Calculated properties

Within DFT (r2SCAN), WRh2 intermetallic in Pnma is found to have a volume of 14.3 Å^3/atom.
Within DFT (r2SCAN), the (11-20) surface of KBiSe2 in R3m (4.2 Å film) is found to have a surface ionization potential (IP) of 4.74 eV.
MgGa2Se4 in Fd-3m was studied in AM05, where its lowest optical phonon frequency at Γ (imaginary shown as negative) equals 54.80 1/cm.
stillwellite-type barium borophosphate (temp. 300 K) was studied in DFT (r2SCAN), where its 50% thermal conductivity accumulation frequency at 100 nm grain size equals 76 1/cm and its 90% thermal conductivity accumulation frequency at 100 nm grain size equals 611 1/cm.
MnFe2Pd9 in P4/mmm was studied in DFT (r2SCAN), where its main component Vzz of the EFG tensor at Mn equals 0.23 ×10²¹ V/m², its asymmetry parameter of the electric field gradient at Mn equals 0.00, its modulus of the manganese nuclear quadrupole coupling e²Qq/h equals 1.84 MHz, its frequency of the uppermost Mn NQR line equals 0.551 MHz, its main component Vzz of the EFG tensor at Fe equals -0.10 ×10²¹ V/m² and its asymmetry parameter of the electric field gradient at Fe equals 0.00.
Within r²SCAN with HSE06 band edges, the O self-interstitial in mazorite (tribasic barium phosphate) is found to have a ZPL energy for electron capture by the 0 charge state of 3.76 eV and a classical activation energy for non-radiative electron capture by a centre of charge 0 of 0.00 eV.
Within r²SCAN with HSE06 band edges, a S monovacancy in TbSF in P4/nmm (at the defect's most favorable μ limit) (remark: further charges may be stable) is found to have a ΔEf(q = +2) with the Fermi energy at the VBM of -2.93 eV and a ΔEf(q = +1) with the Fermi energy at the VBM of -0.96 eV.
Within DFT (r2SCAN), V2RhPd8 intermetallic in C2/m is found to have a N_3d(EF) of V in states/(eV·V atom) of 1.16, a N_4d(EF) of Rh in states/(eV·Rh atom) of 1.44 and a N_4d(EF) of Pd in states/(eV·Pd atom) of 0.46.